delafossite AgRhO$_2$, neutral vacancy on the Ag sublattice, in the silver-rich limit; r²SCAN; unrelaxed formation energy: 0.95 eV; change of net moment: 1 μB
NbSbO$_4$ (Pna2$_1$); r²SCAN; mean electron mass: 4.40 m_e
Ag2Al2Te3S (C2); r²SCAN+rVV10; elastic constant (C46): -0.7 GPa
CaScPd2 (P4/mmm); r²SCAN; volume: 20 Å³/atom
Ta2NbMo3 (P4/mmm); r²SCAN-L; density of states within about 0.2 eV of the Fermi level: 0.675 states/eV per atom
GaGe$_5$ (P$\bar{3}$m1); LDA; density of states within about 0.2 eV of the Fermi level: 0.453 states/eV per atom
Ga$_4$N$_2$PSb (Cm); HSE06; volume: 19 Å³/atom
RbPbCuS$_2$ (P2/c); r²SCAN+rVV10; electron mass (along b): 0.29 m_e; electron mass (along c): 0.30 m_e; electron mass (normal to the bc plane): 2.1 m_e
Sc$_4$As$_3$S (Cmmm); r²SCAN; states at the Fermi level: 0.23 per eV per atom
HfZrSnC (P$\bar{3}$m1); r²SCAN; quadrupole coupling size (Zr): 15.7 MHz; highest NQR line (Zr): 4.72 MHz; field gradient Vzz (Sn): -29.8 ×10²¹ V/m²; field gradient's asymmetry (Sn): 0.00
tungsten digermanide (WGe$_2$) (I4/mmm), (001) in-plane biaxial strain of -1%; LDA; volume: 14 Å³/atom
CaCuSb (P63/mmc), electrons; HSE06 + spin-orbit coupling; Seebeck coefficient at 300 K (doping 1e+18 per cm³): -72 μV/K; Seebeck coefficient at 300 K (doping 1e+19 per cm³): -371 μV/K; Seebeck coefficient at 300 K (doping 1e+20 per cm³): -224 μV/K; Seebeck coefficient at 300 K (doping 1e+21 per cm³): -81 μV/K
TiAu2Zn3 (C2/m); r²SCAN; states at Fermi level with spin-orbit coupling: 0.36 per eV per atom
ErBi$_2$O$_4$I (P4/mmm); r²SCAN; electron Frohlich coupling: 1.21; electron polaron binding: 50 meV; electron polaron mass: 0.29 m_e; mean longitudinal polar phonon: 42 meV
Zn$_3$Ga$_2$Al$_3$ (Cmcm); r²SCAN; electrons per atom (filled shells, Zn 3d): 9.9; band centre from the Fermi level (filled shells, Zn 3d): -7.85 eV; electrons per atom (filled shells, Ga 4s): 1.2; band centre from the Fermi level (filled shells, Ga 4s): -6.14 eV; electrons per atom (filled shells, Ga 4p): 2.3; band centre from the Fermi level (filled shells, Ga 4p): -4.28 eV
PbSnTe$_2$ (R3m), Te-on-Pb antisite, in the growth regime where the defect forms most readily; r²SCAN+rVV10 with HSE06 band edges (remark: further charges may be stable); formation energy with Fermi level in mid gap: 0.08 eV
AlAsSSe$_3$ (P1), under uniaxial strain of -0.8% in the [010] direction; r²SCAN; energy relative to the unstrained cell: 0.095 meV/atom; uniaxial stress, positive in tension: -0.145 GPa
La$_2$GaAlO$_6$ (R$\bar{3}$); evGW0 from r²SCAN; least direct gap by evGW0: 7.41 eV
Ni$_3$Pt$_4$In (Pmma); r²SCAN; net moment: 0.4 μB/atom
Al₂Cu₂NbTa (Amm2), (102) surface; r²SCAN; surface energy: 2.5 J/m2
FeCoSnSi$_3$ (C2); PET-OMat-S (machine-learned potential); volume: 14 Å³/atom
K2LaYTe4 (P2/m); r²SCAN+rVV10; energy above hull: 7 meV/atom; cohesive energy: 4.25 eV/atom; density: 4.62 g/cm³; formation energy with spin-orbit coupling: -1.691 eV/atom
Cs2NaLaBr2Cl4 (I4/mmm); PBEsol; mean electronic relative permittivity: 2.898; long-wavelength refractive index (mean over directions): 1.702; birefringence (extraordinary less ordinary index): 0.017
Ba(ClO4)2 (Fddd), electrons; r²SCAN + spin-orbit coupling; Seebeck coefficient at 300 K (doping 1e+18 per cm³): -435 μV/K; Seebeck coefficient at 300 K (doping 1e+19 per cm³): -244 μV/K; Seebeck coefficient at 300 K (doping 1e+20 per cm³): -118 μV/K; Seebeck coefficient at 300 K (doping 1e+21 per cm³): -103 μV/K